Simulation summary

HSE06 with spin-orbit coupling run on Hg3O2 (space group Cc) finished: band gap with spin-orbit coupling in HSE06 = 1.99 eV, spin splitting at the valence edge in HSE06 = 22 meV, spin splitting at the conduction edge in HSE06 = 2 meV, linear coefficient of the conduction edge's spin splitting in HSE06 = 0.06 eV Å, share of Rashba's pattern in the conduction edge's spins in HSE06 = 68 %, share of the conduction edge's spins on one axis in HSE06 = 78 %